When F6GeNaRb (P312) is calculated with PET-MAD-S 1.6 (machine-learned potential), the lowest zone-center optical phonon frequency (negative if imaginary) is 54.17 cm-1.
When ordered Cu2CdSi0.5Ge0.5S4 (Pm) is calculated with HSE, the lowest zone-center optical phonon frequency (negative if imaginary) is 52.81 cm-1.